Compound & Space group & Method & Result \\
\hline
Y4P3Sb & Cmmm & r2SCAN & cell volume (16 atoms) 393.7 Å³ \\
ZrAgIn & P63/mmc & PBEsol & cell volume 118.7 Å³; number of formula units Z 2; volume per atom 19.79 Å³ \\
RbKPtF6 & P312 & r2SCAN & cell volume 182.3 Å³; number of formula units Z 1; volume per atom 20.25 Å³ \\
FeIrB & Fdd2 & r2SCAN & cell volume (48 atoms) 560.2 Å³ \\
Ga4PAs2Bi & Amm2 & r2SCAN & cell volume (16 atoms) 388.1 Å³ \\
Mg3Nb2O8 & R-3m & r²SCAN+rVV10 & cell volume (hexagonal axes) 461.7 Å³; number of formula units Z 3 \\
BaSrTa2O6 & Amm2 & PBEsol & cell volume 264.4 Å³; number of formula units Z 2; volume per atom 13.22 Å³ \\
Li6PO5F & F-43m & HSE06 & cell volume 532.8 Å³; number of formula units Z 4 \\